| formula | space group | theory | remark | result |
|---|---|---|---|---|
| In5Ga4Sn2 | C2/m | DFT-r2SCAN | - | CIELAB lightness L* 93; CIELAB a* (+ red, − green) 0.00; colour coordinate b* 0.00; CIELAB chroma C* 0.00 |
| SrSnS2 | Cm | r2SCAN + SOC | The undoped crystal's own electrons and holes change the coefficient by 10 μV/K or more up to 10¹⁸ per cm³ at 900 K, and the second set's often at heavier doping and lower temperature too. Those values hang on the gap, and on giving electrons and holes the same relaxation time. r2SCAN usually makes a gap too narrow. HSE06 gives these bands a gap of 0.82 eV | 300 K intrinsic carrier concentration 2.9e+13 cm⁻³; 600 K intrinsic carrier concentration 3.9e+16 cm⁻³; 900 K intrinsic carrier concentration 6.1e+17 cm⁻³ |
| La3Au2Zn | Cmmm | DFT-r2SCAN | - | average Bader volume of La 23.6 Å^3; average Bader volume of Au 31.7 Å^3; average Bader volume of Zn 26.3 Å^3 |
| glassy Al24.7Y6.9Si4.2Ti2.7O61.4 | - | r2SCAN+rVV10 | a learned potential made the glass | mass density ρ_m 3.586 g/cm3; Young's modulus E 126.908 GPa; average coordination number of the cations 4.919; mean bond distance 1.922 Å; formation energy relative to the pure elements -3.329 eV per atom |
| film of 3C-Ag(110) on β-BaB2O4(11-20) | - | r2SCAN+rVV10 | - | shortest nearest-neighbour distance across the interface 2.14 Å; interface dipole barrier 1.62 eV |
| Ti3VC2N2 | P4mm | DFT-PBEsol | without LO-TO splitting | highest Γ-point phonon frequency 701 cm⁻¹ |
| Rb2ZrI4Br2 | I4/mmm | r2SCAN+rVV10 shifted to the HSE06 gap | - | ordinary-ray index of refraction at a wavelength of 589 nm 2.24; n (E ∥ c, λ = 589 nm) 2.14 |
| BeInAlSe4 | I-4 | DFT-HSE06 | - | theoretical VBM–CBM gap 2.61 eV |
| CaCu5-type ThIr5(0001) on top of orthorhombic GeF2(101) | - | r2SCAN+rVV10 with HSE06 band edges | this method failed a lab check: a barrier's change between two metals on one substrate | barrier height Φ_Bn 2.37 eV; barrier height Φ_Bp 2.78 eV |
| Rb2PaWO6 | Fm-3m | DFT-r2SCAN | - | highest nuclear quadrupole resonance frequency of oxygen 0.412 MHz |
| TlBiOSe | P4/nmm | r2SCAN+rVV10 shifted to the HSE06 gap | - | ordinary-ray index of refraction at a wavelength of 589 nm 5.12; n (E ∥ c, λ = 589 nm) 3.90 |
| C14H18N6 | P-1 | r2SCAN+rVV10 | - | density-of-states mass of conduction electrons 4.0 m₀; effective DOS N_c (T = 300 K) 2e+20 cm⁻³; energy of the next conduction band above the lowest one 0.23 eV; hole effective mass m_h* 3.3 m₀; valence-band density-of-states effective mass 5.3 m₀; valence-band effective DOS at room temperature 3.1e+20 cm⁻³ |